Computed values

Zr4Ti3 (space group P63/m) by DFT-r2SCAN → bandwidth of hyperbolic dispersion 0.00 eV, ⟨ε_2^inter⟩ (800–2500 nm) 50
Ca2HgAsP (space group Cmc21) by DFT-r2SCAN → computed bandgap energy 0.7 eV